{"compound": "hexagonal FeNaCs2F6", "method": "r2SCAN+U", "unit cell volume (hexagonal axes, 60 atoms) [Å³]": 1032}
{"compound": "Pd15AuSn4", "space_group": "P4/mmm", "method": "r²SCAN", "conventional cell volume (Z = 1) [Å³]": 318.6}